DFT results

Task: estimate the DFT-r2SCAN result for Nb5W (Cmmm).
Answer: incompressibility 194 GPa

Task: estimate the r²SCAN+SOC result for holes in orthorhombic LiMgN.
Answer: max. power factor/τ (T = 300 K) 31 ×10¹⁰ W/(m K² s), max. power factor/τ (T = 600 K) 70 ×10¹⁰ W/(m K² s) and max. power factor/τ (T = 900 K) 96 ×10¹⁰ W/(m K² s)

Q: What does DFT-r2SCAN give for V₂MnCo₃Si₂ (Pn-3m, No. 224)?
A: The formation energy per atom is -0.4 eV per atom.

Q: What does DFT-HSE06 give for Sr₂BiInO₆ (Pn-3, No. 201)?
A: The calculated bandgap is 2.0 eV.

Q: What does DFT-r2SCAN give for Ti₃MnGa₂C₂ (P3m1, No. 156)?
A: The ρλ along the worst axis is 77.4 ×10⁻¹⁶ Ω m².

Task: estimate the r²SCAN+rVV10 result for C₁₅H₁₆N₂O₂ (P2₁, No. 4).
Answer: energy above the hull (EAH) 203 meV/atom, cohesive energy of the solid 4.93 eV per atom and volumetric mass density 1.40 g/cm^3

Task: estimate the DFT-r2SCAN result for La₂Ni₄ZnGa₃ (P-4m2, No. 115).
Answer: N(E) within ~0.2 eV of EF 0.775 states/eV per atom

Q: What does r²SCAN+U give for Na2MgCrO4 (Pc)?
A: The volume per atom is 13 Å³/atom.

Q: What does r²SCAN+rVV10 with HSE06 band edges give for the tetragonal CuGaS₂(110)/cubic LiCl(100) interface?
A: The ΔEv (film relative to the substrate) is 2.68 eV and the ΔEc (film relative to the substrate) is -3.03 eV.

Q: What does r²SCAN+rVV10 give for a cubic YIr₂(111)/cubic MgAg(111) junction?
A: The interface separation energy is 3.05 J/m2, the minimum atom–atom distance between film and substrate is 2.63 angstrom and the junction contact potential is 0.0784 eV.

Q: What does DFT-r2SCAN give for Cd₂Ge₂AsP₃ (C2, No. 5) (at 600 K)?
A: The intragranular κ_lat along the a axis (grain size 100 nm) is 2.1 W/mK, the single-grain lattice thermal conductivity κl (b axis, 100 nm grain) is 2.2 W/mK and the κL along c in a single 100 nm grain is 2.3 W/mK.

Task: estimate the r²SCAN+rVV10 result for a tetragonal HfSiS(001)/rhombohedral NaInS₂(10-14) junction.
Answer: minimum atom–atom distance between film and substrate 3.21 angstrom and interface dipole potential step ΔV 0.0362 eV

Task: estimate the HSE06+SOC result for holes in BiTaO4 (Pnc2).
Answer: thermoelectric power (TEP) at 300 K with doping of 1e+18 per cubic centimetre 658 uV/K, thermoelectric power (TEP) at 300 K with doping of 1e+19 per cubic centimetre 460 uV/K, thermoelectric power (TEP) at 300 K with doping of 1e+20 per cubic centimetre 274 uV/K and thermoelectric power (TEP) at 300 K with doping of 1e+21 per cubic centimetre 132 uV/K

Q: What does DFT-r2SCAN give for LaZnIn5 (P4/mmm)?
A: The electric field gradient Vzz at La is 0.97 ×10²¹ V/m², the quadrupole asymmetry parameter for lanthanum is 0.00, the La quadrupolar coupling constant CQ (absolute value) is 4.85 MHz, the frequency of the uppermost La NQR line is 1.04 MHz, the electric field gradient Vzz at Zn is -0.45 ×10²¹ V/m² and the quadrupole asymmetry parameter for zinc is 0.00.

Task: estimate the r²SCAN+U result for CsNiPdF₅ (Imma, No. 74).
Answer: energy above the hull (EAH) 0.0 meV/atom and volumetric mass density 5.07 g/cm^3

Task: estimate the DFT-r2SCAN result for RbBa₂Os₃O₁₂ (R-3m, No. 166).
Answer: total ms (with SOC) 1.00 μB per formula unit